Computed values

With DFT (PBEsol), we obtain for YSc2AlN4 (space group Pmm2) a volume of the conventional unit cell (8 atoms) of 91.28 Å³ and a volume per atom of 11.41 Å³. With PET-OMAD-S (machine-learned potential), we obtain for Sr4Mg4Ga3Sn (space group Pm) a conventional cell volume (Z = 1) of 325.9 Å³. Calculations on trigonal ReF₆ (rhenium hexafluoride) (space group P3̄1m, No. 162) with r2SCAN+D3(BJ) yield a conventional cell volume of 94.77 Å³ and a number of atoms in the cell of 7. With DFT (r2SCAN), we obtain for monoclinic LiSm₂YTe₅ (lithium samarium yttrium telluride) (space group C2/m, No. 12) a unit-cell volume of 1207 Å³, a number of atoms in the cell of 36 and a volume per atom of 33.52 Å³. With DFT (r2SCAN), we obtain for hexagonal CdZnSSe (space group P6₃mc, No. 186) a cell volume of 192.4 Å³ and a number of formula units Z of 2. With optB86b-vdW+U, we obtain for tetragonal YIrSi₃ (yttrium iridium silicide) (space group I4mm, No. 107) a cell volume V (10 atoms) of 171.3 Å³. With DFT (PBEsol), we obtain for scheelite calcium tungstate a unit cell volume of 307.0 Å³, a number of formula units Z of 4 and a volume per atom of 12.79 Å³. With r2SCAN+rVV10, we obtain for PdSiS4 (space group C2/m) a cell volume (12 atoms) of 223.5 Å³. With DFT (r2SCAN), we obtain for monoclinic Sc₄CSeS₂ (space group P2/m, No. 10) a volume of the conventional unit cell (Z = 1) of 137.6 Å³. Calculations on rhombohedral ordered PbS₀.₂Te₀.₈ (space group R3̄m, No. 166) with AM05 yield a conventional cell volume (hexagonal axes) of 961.6 Å³, a number of atoms in the cell of 30 and a volume per atom of 32.05 Å³. Calculations on monoclinic Pt-Zn-Sn compound Pt₈Zn₂Sn (space group C2/m, No. 12) with DFT (r2SCAN) yield a cell volume V of 338.1 Å³ and a number of atoms in the cell of 22. Calculations on rhombohedral Sc-Rh-Pd compound Sc₄RhPd₂ (space group R3̄m, No. 166) with DFT (r2SCAN) yield a cell volume V (hexagonal axes, Z = 3) of 408.0 Å³.